Simulation summary

YSc₂Pd₃ in #123
functional: r²SCAN
formation energy: -0.89 eV per atom

TaSnSe₂ in #187
functional: LDA
electronic DOS in a window of about ±0.2 eV centered on the Fermi energy: 0.424 states/eV per atom
mean Fermi speed: 5.064 10⁵ m/s

CrMn₂Pt in #123
functional: r²SCAN
log-log slope of magnetic moment versus volume: 0.67
bulk modulus of elasticity: 130 GPa

CrSbF₆ in #148
functional: SevenNet-l3i5 (machine-learned potential)
second-order elastic constant C44: 27.89 GPa
VRH Poisson's ratio: 0.052
longitudinal wave velocity of the polycrystalline aggregate: 3.131 km s⁻¹
transverse acoustic velocity vT in polycrystalline form: 2.153 km s⁻¹
elastic Debye temperature θD: 277.8 K

SrAgScTe₃ in #62
functional: r2SCAN+rVV10 shifted to the HSE06 gap
calculated absorption edge offset above Eg: 0.39 eV
photon energy hν at the 10 per micron onset of direct absorption: 2.33 eV
direct contribution to the absorption coefficient at 589 nm: 3.7 per μm
ideal solar cell efficiency η (thickness L = 0.5 μm, direct absorption): 23.2 %

ScTiAl₄ in #216
functional: LAK
formation energy: -0.46 eV per atom

MgIn₂ (010) surface in #8, 5.0 Å slab
functional: PET-OMAD-S (machine-learned potential)
surface energy: 0.57 J m-2

TlPdIO₆ in #149
functional: r²SCAN
energy above the convex hull: 61 meV/atom
cohesive energy: 3.19 eV per atom
density: 6.14 g/cm³
spin-orbit-corrected formation energy per atom: -0.439 eV per atom

Y₂C₃ (yttrium sesquicarbide) in #220
functional: HSE06 + SOC
intrinsic conductivity normalised by the relaxation time τ at 300 K: 32 ×10¹⁸ per Ω m s
intrinsic conductivity normalised by the relaxation time τ at 600 K: 41 ×10¹⁸ per Ω m s
intrinsic conductivity normalised by the relaxation time τ at 900 K: 50 ×10¹⁸ per Ω m s

KHS (potassium hydrosulfide) in #63, (100)-oriented surface, 4.6 Å slab
functional: HSE06
surface electron affinity: 1.29 eV

MgTiSiO₅ in #9
functional: r²SCAN
powder d_eff: 5.92 pm/V
largest nonlinear optical coefficient d with fundamental and second harmonic polarised in the same direction: 13.2 pm/V
Miller's delta: 0.244 pm/V

CoSO₄ (cobalt sulfate) in #62, (011)-oriented surface, outermost layer O, subsurface a half-occupied layer of Co and O, from the bulk band edges
functional: r2SCAN+U
valence band maximum below the vacuum level: 8.37 eV

CaTi2O4 in Pmmn
functional: r2SCAN+U
average electron effective mass: 3.20 m0

SrGeO₃ (strontium germanate) in #2, La atom occupying a Sr lattice site, most favourable growth environment for this defect, position 2i, (x, y, z) = (0.25, 0.5, 0.01)
functional: r2SCAN with HSE06 band edges
remark: further charges may be stable
formation energy (EF = Eg/2): -0.82 eV

microcline KAlSi₃O₈
functional: r²SCAN
bulk modulus K: 64 GPa
lab value: bulk modulus = 57.8 GPa (microcline, literature value used as rock-model input)

InGeO₃ in #162
functional: r²SCAN
rms atomic displacement of indium per Cartesian direction at 298 K: 0.075 angstrom
rms atomic displacement of germanium per Cartesian direction at 298 K: 0.066 angstrom
rms atomic displacement of oxygen per Cartesian direction at 298 K: 0.084 angstrom